DFT results

| crystal | symmetry | method | highest phonon energy ħω_max [meV] |
|---|---|---|---|
| CsCl-type FeSi | - | r2SCAN | 61 |
| Al$_2$Pd$_5$Y | I4/mmm, no. 139 | r2SCAN | 45 |
| ZrCu2P2 | P-3m1 | r2SCAN | 48 |
| Rh$_3$Ce | Pm$\bar{3}$m, no. 221 | r2SCAN | 25 |
| Ba$_2$Sb | I4/mmm, no. 139 | r2SCAN | 14 |
| Sc3As2Se | Immm | r2SCAN | 33 |
| AuCa | Cmcm, no. 63 | r2SCAN | 24 |